{"compound": "tetragonal Ti₂Ag₃", "space_group": "P4/nmm", "method": "DFT-r2SCAN", "remark": "metallic, and in good metals electrons carry most of the heat", "ratio of bulk modulus to shear modulus": 2.75, "speed of longitudinal sound waves [km s⁻¹]": 4.72, "transverse sound velocity [km s⁻¹]": 2.34, "average sound speed v_avg [km s⁻¹]": 2.62, "Debye temperature [K]": 304, "minimum lattice contribution to the thermal conductivity [W/mK]": 0.79}
{"compound": "SrYAgIn", "space_group": "F-43m", "method": "DFT-r2SCAN", "remark": "metallic, and in good metals electrons carry most of the heat", "ratio of bulk modulus to shear modulus": 2.91, "speed of longitudinal sound waves [km s⁻¹]": 3.43, "transverse sound velocity [km s⁻¹]": 1.66, "average sound speed v_avg [km s⁻¹]": 1.87, "Debye temperature [K]": 183, "minimum lattice contribution to the thermal conductivity [W/mK]": 0.41}
{"compound": "monoclinic La₄SnAsTe₂", "space_group": "P2/m", "method": "r2SCAN+rVV10", "remark": "metallic, and in good metals electrons carry most of the heat", "ratio of bulk modulus to shear modulus": 1.77, "speed of longitudinal sound waves [km s⁻¹]": 4.06, "transverse sound velocity [km s⁻¹]": 2.31, "average sound speed v_avg [km s⁻¹]": 2.56, "Debye temperature [K]": 237, "minimum lattice contribution to the thermal conductivity [W/mK]": 0.47}
{"compound": "tetragonal LaMnFeP₂", "space_group": "I4̄m2", "method": "DFT-r2SCAN", "remark": "metallic, and in good metals electrons carry most of the heat", "ratio of bulk modulus to shear modulus": 1.70, "speed of longitudinal sound waves [km s⁻¹]": 4.94, "transverse sound velocity [km s⁻¹]": 2.83, "average sound speed v_avg [km s⁻¹]": 3.15, "Debye temperature [K]": 361, "minimum lattice contribution to the thermal conductivity [W/mK]": 0.88}
{"compound": "hexagonal La₂PdCuSi₂", "space_group": "P6̄m2", "method": "DFT-r2SCAN", "remark": "metallic, and in good metals electrons carry most of the heat", "ratio of bulk modulus to shear modulus": 2.18, "speed of longitudinal sound waves [km s⁻¹]": 4.82, "transverse sound velocity [km s⁻¹]": 2.57, "average sound speed v_avg [km s⁻¹]": 2.87, "Debye temperature [K]": 305, "minimum lattice contribution to the thermal conductivity [W/mK]": 0.70}
{"compound": "orthorhombic Rb₂Se₅", "space_group": "P2₁2₁2₁", "method": "r2SCAN+rVV10", "ratio of bulk modulus to shear modulus": 1.89, "speed of longitudinal sound waves [km s⁻¹]": 2.52, "transverse sound velocity [km s⁻¹]": 1.40, "average sound speed v_avg [km s⁻¹]": 1.56, "Debye temperature [K]": 148, "minimum lattice contribution to the thermal conductivity [W/mK]": 0.30}
{"compound": "rhombohedral HgZnSe₂", "space_group": "R3m", "method": "r2SCAN+rVV10", "ratio of bulk modulus to shear modulus": 3.15, "speed of longitudinal sound waves [km s⁻¹]": 3.48, "transverse sound velocity [km s⁻¹]": 1.65, "average sound speed v_avg [km s⁻¹]": 1.85, "Debye temperature [K]": 187, "minimum lattice contribution to the thermal conductivity [W/mK]": 0.43}
{"compound": "Ba3Ga2N4", "space_group": "C2/c", "method": "DFT-r2SCAN", "ratio of bulk modulus to shear modulus": 2.07, "speed of longitudinal sound waves [km s⁻¹]": 4.49, "transverse sound velocity [km s⁻¹]": 2.43, "average sound speed v_avg [km s⁻¹]": 2.72, "Debye temperature [K]": 309, "minimum lattice contribution to the thermal conductivity [W/mK]": 0.76}
{"compound": "C32H36N2", "space_group": "P-1", "method": "r2SCAN+rVV10", "ratio of bulk modulus to shear modulus": 2.44, "speed of longitudinal sound waves [km s⁻¹]": 3.78, "transverse sound velocity [km s⁻¹]": 1.94, "average sound speed v_avg [km s⁻¹]": 2.18, "Debye temperature [K]": 319, "minimum lattice contribution to the thermal conductivity [W/mK]": 1.0}
{"compound": "tetragonal SrCaSn₂As₂", "space_group": "P4mm", "method": "r2SCAN+rVV10", "remark": "metallic, and in good metals electrons carry most of the heat", "ratio of bulk modulus to shear modulus": 1.74, "speed of longitudinal sound waves [km s⁻¹]": 4.02, "transverse sound velocity [km s⁻¹]": 2.29, "average sound speed v_avg [km s⁻¹]": 2.55, "Debye temperature [K]": 249, "minimum lattice contribution to the thermal conductivity [W/mK]": 0.52}
{"compound": "tetragonal YRh₂CuB", "space_group": "P4/mmm", "method": "DFT-r2SCAN", "remark": "metallic, and in good metals electrons carry most of the heat", "ratio of bulk modulus to shear modulus": 4.17, "speed of longitudinal sound waves [km s⁻¹]": 5.17, "transverse sound velocity [km s⁻¹]": 2.20, "average sound speed v_avg [km s⁻¹]": 2.49, "Debye temperature [K]": 305, "minimum lattice contribution to the thermal conductivity [W/mK]": 0.90}
{"compound": "scheelite-type sodium bismuth double tungstate", "space_group": "I4̄", "method": "DFT-r2SCAN", "ratio of bulk modulus to shear modulus": 2.50, "speed of longitudinal sound waves [km s⁻¹]": 4.01, "transverse sound velocity [km s⁻¹]": 2.05, "average sound speed v_avg [km s⁻¹]": 2.29, "Debye temperature [K]": 289, "minimum lattice contribution to the thermal conductivity [W/mK]": 0.81}